First-principles data

- antiperovskite Sr3BiN(110) on a cubic ZrO2(110) substrate: r2SCAN+rVV10 with HSE06 band edges VBO (Sr3BiN − ZrO2) 4.29 eV, CBO (Sr3BiN − ZrO2) 0.02 eV
- monoclinic Nb2O5(100) on a foordite SnNb2O6(100) substrate: r2SCAN+rVV10 with HSE06 band edges VBO (Nb2O5 − SnNb2O6) -2.79 eV, CBO (Nb2O5 − SnNb2O6) -1.16 eV
- cubic ZnSe(110) on a hexagonal InGaO3(11-20) substrate: r2SCAN+rVV10 with HSE06 band edges VBO (ZnSe − InGaO3) 2.05 eV, CBO (ZnSe − InGaO3) 1.10 eV
- rhombohedral ZnTiO3(0001) on a c-BN(111)B substrate: r2SCAN+rVV10 with HSE06 band edges VBO (ZnTiO3 − BN) -2.54 eV, CBO (ZnTiO3 − BN) -3.58 eV
- orthorhombic AlInN2(100) [wurtzite (11-20)] on a cubic GaP(110) substrate: r2SCAN+rVV10 with HSE06 band edges VBO (AlInN2 − GaP) -0.651 eV, CBO (AlInN2 − GaP) -0.349 eV
- tetragonal InGaAs2(001) [zincblende (100)] on a cubic ZnSe(100) substrate, lattice match 2: r2SCAN+rVV10 with HSE06 band edges (remark: not checked against measurements) VBO (InGaAs2 − ZnSe) 0.66 eV, CBO (InGaAs2 − ZnSe) -1.12 eV
- orthorhombic PbZrO3(001) on a monoclinic Ga2O3(100) substrate, lattice match 2: r2SCAN+rVV10 with HSE06 band edges VBO (PbZrO3 − Ga2O3) 1.05 eV, CBO (PbZrO3 − Ga2O3) 0.419 eV
- TiO2(110) (P42/mnm) on an orthorhombic RuP2(010) substrate: r2SCAN+rVV10 with HSE06 band edges VBO (TiO2 − RuP2) -1.87 eV, CBO (TiO2 − RuP2) 0.456 eV
- R-3c AlF3(10-11) on R-3 CaPdF6(01-12): r2SCAN+rVV10 with HSE06 band edges VBO (AlF3 − CaPdF6) -1.80 eV, CBO (AlF3 − CaPdF6) 4.51 eV
- rhombohedral SnSb2Te4(0001) on a monoclinic BiVO4(010) substrate: r2SCAN+rVV10 with HSE06 band edges VBO (SnSb2Te4 − BiVO4) 2.65 eV
- c-BN(110) on a rhombohedral Ba3W2O9(01-12) substrate: r2SCAN+rVV10 with HSE06 band edges VBO (BN − Ba3W2O9) 0.88 eV, CBO (BN − Ba3W2O9) 1.75 eV
- P21/m PbTi3O7(001) on F-43m ZnSe(111)A: r2SCAN+rVV10 with HSE06 band edges VBO (PbTi3O7 − ZnSe) -1.45 eV, CBO (PbTi3O7 − ZnSe) -0.51 eV
- F-43m ZnSe(110) on R-3c IrF3(10-14): r2SCAN+rVV10 with HSE06 band edges VBO (ZnSe − IrF3) -0.740 eV, CBO (ZnSe − IrF3) -1.63 eV
- monoclinic SrNb2O6(010) on a rhombohedral BaTiO3(11-20) substrate: r2SCAN+rVV10 with HSE06 band edges VBO (SrNb2O6 − BaTiO3) -0.602 eV, CBO (SrNb2O6 − BaTiO3) 0.242 eV
- TiO2(101) (I41/amd) on a rhombohedral KLuS2(0001) substrate: r2SCAN+rVV10 with HSE06 band edges VBO (TiO2 − KLuS2) -3.15 eV, CBO (TiO2 − KLuS2) -2.84 eV
- tetragonal InGaSb2(100) [zincblende (110)] on a benitoite-type BaTiSi3O9(0001) substrate: r2SCAN+rVV10 with HSE06 band edges VBO (InGaSb2 − BaTiSi3O9) 3.46 eV, CBO (InGaSb2 − BaTiSi3O9) -1.50 eV